Q: What does r²SCAN give for orthorhombic CGe2Si2 [Imm2]?
A: The cell volume V is 336.6 Å³ and the number of atoms in the cell is 20.

Task: estimate the r²SCAN+rVV10 result for trigonal NiHf2Te2 [P-3m1].
Answer: cell volume V (5 atoms) 124.1 Å³

Q: What does r²SCAN give for tetragonal Ga3AsSb2 [P-4m2]?
A: The conventional cell volume is 320.9 Å³ and the number of atoms in the cell is 12.

Task: estimate the SG4 result for tetragonal Cu8Ga [I4/mmm].
Answer: unit cell volume 210.5 Å³ and number of atoms in the cell 18

Task: estimate the GGA-PBEsol result for monoclinic LiVS2 (lithium vanadium disulfide) [C2/m].
Answer: cell volume V 118.0 Å³ and number of formula units Z 2

Q: What does PET-OMAD-S (machine-learned potential) give for tetragonal Pd4Se [P-42_1c]?
A: The volume of the conventional unit cell (Z = 2) is 153.6 Å³.

Q: What does r²SCAN+rVV10 give for orthorhombic BiTi2O6 [P2_12_12]?
A: The unit cell volume (Z = 4) is 412.6 Å³ and the volume per atom is 11.46 Å³.

Task: estimate the MACE-MPA-0 (machine-learned potential) result for Ta2Nb3HfC6 [P3m1].
Answer: unit cell volume (Z = 1) 137.9 Å³